- Sn₁₂PoS₂₃ (R3), gap: HSE06, wavelength: 589, thickness: 500: r2SCAN calculated Kane energy parameter of the lowest vertical band-to-band transition 0.04 eV
- wolframite-type manganese molybdate, gap: HSE06, wavelength: 365, thickness: 500: r2SCAN+U calculated Kane energy parameter of the lowest vertical band-to-band transition 0.13 eV